{"formula": "beta-InSe", "xc": "PET-OMAD-S+D3(BJ) (machine-learned potential)", "cell volume [Å³]": 219.9, "number of formula units Z": 4}
{"formula": "AgZnSn", "sg": "F-43m", "xc": "PET-OMAD-S (machine-learned potential)", "unit cell volume (12 atoms) [Å³]": 249.0}
{"formula": "AlInGa2As4", "sg": "#111", "xc": "LDA", "cell volume V (8 atoms) [Å³]": 186.6, "volume per atom [Å³]": 23.32}
{"formula": "V4CN3", "sg": "#25", "xc": "PBEsol", "cell volume V [Å³]": 67.93, "number of formula units Z": 1}
{"formula": "YCuTe2", "sg": "#164", "xc": "r²SCAN+rVV10", "cell volume V (Z = 2) [Å³]": 226.2}
{"formula": "2H-SrNiO3", "xc": "HSE06", "volume of the unit cell [Å³]": 118.9, "number of formula units Z": 2, "volume per atom [Å³]": 11.89}
{"formula": "Ga2Al7", "sg": "#166", "xc": "r²SCAN", "cell volume V (hexagonal axes, 27 atoms) [Å³]": 441.7, "volume per atom [Å³]": 16.36}
{"formula": "Tl2Te", "sg": "C2/c", "xc": "PET-MAD (a learned potential that was trained on r²SCAN), at its own relaxed structure and not DFT's", "unit cell volume (Z = 44) [Å³]": 4617}
{"formula": "Sc2Rh4GeSi", "sg": "#38", "xc": "r²SCAN", "volume of the conventional unit cell (16 atoms) [Å³]": 243.2}
{"formula": "LiAlSn2O6", "sg": "#25", "xc": "SevenNet-0 (machine-learned potential)", "unit cell volume [Å³]": 125.1, "number of formula units Z": 1, "volume per atom [Å³]": 12.51}
{"formula": "ScBiS2", "sg": "#15", "xc": "PBEsol", "unit cell volume (Z = 4) [Å³]": 382.4, "volume per atom [Å³]": 23.90}
{"formula": "Mg2HfO4", "sg": "#12", "xc": "SevenNet-l3i5 (machine-learned potential)", "unit cell volume [Å³]": 182.9, "number of formula units Z": 2, "volume per atom [Å³]": 13.06}
{"formula": "ScAlSiO5", "sg": "#15", "xc": "r²SCAN", "cell volume V [Å³]": 700.8, "number of formula units Z": 8}
{"formula": "Sn3TeSe5", "sg": "#146", "xc": "LDA", "remark": "doubtful: it relaxed to a cell whose proportions differ from the given one's by over 8%", "conventional cell volume (hexagonal axes) [Å³]": 680.2, "number of formula units Z": 3}
{"formula": "rock-salt LaS", "xc": "SCAN", "unit-cell volume [Å³]": 202.7, "number of atoms in the cell": 8}
{"formula": "CuAuI2", "sg": "#66", "xc": "r²SCAN+rVV10", "unit cell volume [Å³]": 540.3, "number of atoms in the cell": 16}
{"formula": "clinobarylite (BaBe2Si2O7)", "xc": "r²SCAN", "unit cell volume [Å³]": 267.8, "number of atoms in the cell": 24}
{"formula": "Pd4GeSi", "sg": "P4/mmm", "xc": "AM05", "cell volume [Å³]": 93.47, "number of formula units Z": 1}
{"formula": "TlIrS2", "sg": "#194", "xc": "r²SCAN", "unit cell volume [Å³]": 163.7, "number of formula units Z": 2, "volume per atom [Å³]": 20.46}
{"formula": "2H-Au", "xc": "SevenNet-l3i5 (machine-learned potential)", "unit cell volume (2 atoms) [Å³]": 36.36}
{"formula": "Ta2PtGa3", "sg": "R-3m", "xc": "r²SCAN", "unit cell volume (hexagonal axes) [Å³]": 277.4, "number of atoms in the cell": 18}
{"formula": "TlPb2CmTe4", "sg": "#139", "xc": "r²SCAN", "volume of the unit cell [Å³]": 560.2, "number of atoms in the cell": 16}
{"formula": "TlCuZnI4", "sg": "#23", "xc": "r²SCAN", "volume of the unit cell [Å³]": 515.9, "number of formula units Z": 2, "volume per atom [Å³]": 36.85}
{"formula": "NiTa2NbN4", "sg": "#58", "xc": "r²SCAN", "cell volume [Å³]": 164.6, "number of formula units Z": 2, "volume per atom [Å³]": 10.29}
{"formula": "TaVB", "sg": "#62", "xc": "r²SCAN", "volume of the unit cell (12 atoms) [Å³]": 143.6}
{"formula": "Ta5Mo", "sg": "#65", "xc": "r²SCAN+SOC", "volume of the unit cell [Å³]": 210.7, "number of atoms in the cell": 12}
{"formula": "CuCoInO4", "sg": "#2", "xc": "r²SCAN+U", "volume of the conventional unit cell (Z = 1) [Å³]": 79.38}
{"formula": "Ba2Zn3", "sg": "#164", "xc": "PET-OMat-S (machine-learned potential)", "volume of the conventional unit cell [Å³]": 172.7, "number of formula units Z": 1, "volume per atom [Å³]": 34.54}
{"formula": "Y2Ga6Al", "sg": "#164", "xc": "r²SCAN", "unit cell volume [Å³]": 169.4, "number of formula units Z": 1, "volume per atom [Å³]": 18.82}
{"formula": "Ru5Co4Ni", "sg": "P4/mmm", "xc": "MACE-MPA-0 (machine-learned potential)", "cell volume V (10 atoms) [Å³]": 125.5, "volume per atom [Å³]": 12.55}
{"formula": "Ti6CSb", "sg": "R-3", "xc": "PBEsol", "cell volume (hexagonal axes, Z = 3) [Å³]": 379.5}
{"formula": "Bi2Si2O7", "sg": "#12", "xc": "SevenNet-0+D3(BJ) (machine-learned potential)", "unit cell volume [Å³]": 307.0, "number of atoms in the cell": 22, "volume per atom [Å³]": 13.96}